First-principles data

Q: What does r2SCAN+rVV10 give for SrCu₂GeSe₄ [I222, no. 23]?
A: The unit cell volume (16 atoms) is 375.4 Å³.

Q: What does DFT-PBE give for tetragonal SrHfO3 [I4/mcm]?
A: The unit cell volume is 279.9 Å³ and the number of atoms in the cell is 20.

Q: What does DFT (r2SCAN) give for Mg2ZrPd9 [P4/mmm]?
A: The unit cell volume is 186.0 Å³, the number of formula units Z is 1 and the volume per atom is 15.50 Å³.

Task: estimate the r2SCAN+U result for Au₅VO₄ [P-1, no. 2].
Answer: unit cell volume (80 atoms) 1344 Å³

Q: What does r2SCAN+rVV10 give for YPb₂SbO₆ [C2/m, no. 12]?
A: The unit cell volume (Z = 2) is 283.9 Å³.

Task: estimate the DFT (r2SCAN) result for Sc₆Ir₅Au [Cmmm, no. 65].
Answer: unit cell volume (Z = 2) 408.7 Å³

Q: What does DFT-PBE give for Ba₂SrHf₃O₉ [Cmmm, no. 65]?
A: The unit cell volume (Z = 2) is 442.8 Å³.

Q: What does DFT-PBEsol give for Ba2SrNP [P4/mmm]?
A: The unit cell volume (5 atoms) is 142.1 Å³ and the volume per atom is 28.42 Å³.

Task: estimate the DFT (r2SCAN) result for YTaN₂ [R-3m, no. 166].
Answer: unit cell volume (hexagonal axes, 12 atoms) 145.8 Å³

Q: What does DFT (r2SCAN) give for Cd2V3O8 [C2/m]?
A: The unit cell volume (Z = 2) is 306.7 Å³.

Q: What does r2SCAN+rVV10 give for Y2GeTe [R-3m]?
A: The unit cell volume (hexagonal axes, 12 atoms) is 329.2 Å³.

Task: estimate the PET-OMat-S (machine-learned potential) result for CsInC₂S₆ [R-3, no. 148].
Answer: unit cell volume (hexagonal axes, 30 atoms) 824.6 Å³ and volume per atom 27.49 Å³

Q: What does r2SCAN+D3(BJ) give for InAlTe3 [Cmc21]?
A: The unit cell volume (20 atoms) is 648.6 Å³ and the volume per atom is 32.43 Å³.

Q: What does r2SCAN+rVV10 give for GeTe2 [I-42d]?
A: The unit cell volume (Z = 4) is 406.1 Å³ and the volume per atom is 33.84 Å³.

Q: What does r2SCAN+rVV10 give for Pb2Si2PoO8 [C2/m]?
A: The unit cell volume (26 atoms) is 346.1 Å³.

Task: estimate the MACE-MPA-0 (machine-learned potential) result for ordered Sr₀.₅Ba₀.₅HfO₃ [P4/mmm, no. 123].
Answer: unit cell volume 145.2 Å³ and number of atoms in the cell 10